Q: What does r²SCAN+rVV10 give for SrMn3O4 (Cmmm)?
A: The cell volume V (16 atoms) is 213.9 Å³.

Task: estimate the PET-MAD-S 1.6 (machine-learned potential) result for cristobalite-type aluminum orthophosphate (#82).
Answer: cell volume V 185.7 Å³ and number of formula units Z 2

Q: What does rVV10 give for HfTiSe4 (P2/m)?
A: The cell volume V (6 atoms) is 144.7 Å³.

Task: estimate the HSE06+D3 result for Y2Lu3Tl5O10 (#12).
Answer: cell volume V 654.0 Å³ and number of formula units Z 2

Task: estimate the r2SCAN result for GaIn6P3As4 (#160).
Answer: cell volume V (hexagonal axes) 1112 Å³ and number of atoms in the cell 42

Task: estimate the r²SCAN+rVV10 result for CuMg2InS4 (I-42m).
Answer: cell volume V 347.0 Å³ and number of formula units Z 2

Q: What does r2SCAN give for SrNiGe2 (Cmcm)?
A: The cell volume V (16 atoms) is 315.8 Å³ and the volume per atom is 19.74 Å³.

Q: What does PBEsol give for MnLiTl2H6 (#164)?
A: The cell volume V is 116.7 Å³ and the number of formula units Z is 1.

Task: estimate the r2SCAN result for La3Sr2B24H4 (#139).
Answer: cell volume V (66 atoms) 689.0 Å³ and volume per atom 10.44 Å³

Task: estimate the SevenNet-0 (machine-learned potential) result for Zr3HfSe8 (#38).
Answer: cell volume V (24 atoms) 570.5 Å³

Task: estimate the PBEsol result for Pb2ZnBeN4 (#82).
Answer: cell volume V (Z = 2) 208.9 Å³

Q: What does r2SCAN give for Co2MnB (#8)?
A: The cell volume V (8 atoms) is 79.60 Å³.

Q: What does r²SCAN+rVV10 give for Al6N5P (#157)?
A: The cell volume V is 139.8 Å³ and the number of atoms in the cell is 12.

Q: What does BLYP give for VRu2Ge (#225)?
A: The cell volume V is 229.0 Å³ and the number of formula units Z is 4.

Task: estimate the PET-MAD-S 1.6 (machine-learned potential) result for ZrHf2Y (#25).
Answer: cell volume V 98.49 Å³ and number of formula units Z 1

Task: estimate the optB88-vdW result for ReZrS2Te2 (#187).
Answer: cell volume V 142.7 Å³ and number of atoms in the cell 6

Q: What does PBEsol give for Sn4Pd3Au (#12)?
A: The cell volume V (Z = 2) is 324.9 Å³.

Task: estimate the r2SCAN result for elemental silicon (Si) (#12).
Answer: cell volume V (16 atoms) 334.4 Å³

Task: estimate the r²SCAN+D3(BJ) result for YMg3Ca2 (#123).
Answer: cell volume V 176.1 Å³ and number of atoms in the cell 6

Task: estimate the PBEsol result for In7P4As2Sb (R3m).
Answer: cell volume V (hexagonal axes, 42 atoms) 1152 Å³

Task: estimate the optB88-vdW result for ZnPdPtZr (#119).
Answer: cell volume V (Z = 2) 132.3 Å³

Q: What does r2SCAN give for Be4SO7 (#216)?
A: The cell volume V (Z = 4) is 376.8 Å³ and the volume per atom is 7.849 Å³.

Task: estimate the r²SCAN+D4 result for CdNa2Br4 (#65).
Answer: cell volume V 402.0 Å³, number of formula units Z 2 and volume per atom 28.71 Å³

Q: What does r²SCAN+U give for MnAs2O4 (#4)?
A: The cell volume V (14 atoms) is 218.8 Å³ and the volume per atom is 15.63 Å³.